Calculated properties

## InCo2Zr2 (P4/mbm), (110) surface plane, outermost layer Zr, subsurface Co
r2SCAN results
work function: 3.33 eV

## Rh4FeSi2 (R-3m)
PBEsol+SOC results
density of states within about 0.2 eV of the Fermi level: 0.406 states/eV per atom
largest spin moment on one atom: 3.028 μB
largest orbital moment on one atom, in size: 0.068 μB

## O1-CoO2, u: 12.0, double counting: following, kelvin: 600
PBEsol+DMFT at 600 K with U = 12 eV, paramagnetic results
paramagnet's gap by DMFT: 0.0 eV
mass enhancement by DMFT: 2.30
electronic heat capacity coefficient γ by DMFT, per formula unit: 20.6 mJ/(mol K²)
paramagnet's largest lasting local moment along one axis by DMFT: 0.80 μB
largest instantaneous local moment along one axis by DMFT: 1.60 μB

## NiRb2O2 (I4/mmm)
HSE06 results
calculated band gap: 4.12 eV

## monolayer BiOI on W(100)
r2SCAN+rVV10 results
remark: the sheet didn't stay whole
unrelaxed work of separation: 1.118 J/m²
spacing: 2.543 Å
work function of the contact: 4.223 eV
change of vacuum level on adding the sheet: -0.106 eV

## PtZrSi (Pnma)
HSE06+SOC results
undoped Seebeck coefficient (300 K): -20 μV/K
undoped Seebeck coefficient (600 K): -19 μV/K
undoped Seebeck coefficient (900 K): -21 μV/K

## Hf4NS5 (C2/m)
r2SCAN results
colour CIELAB (L*): 74
colour CIELAB (a*): -1
colour CIELAB (b*): 9
colour CIELAB (C*): 9

## Bi5TiNbWO15 (C2)
r2SCAN results
energy above hull: 1 meV/atom
cohesive energy: 5.23 eV/atom
density: 8.55 g/cm³
formation energy with spin-orbit coupling: -1.943 eV/atom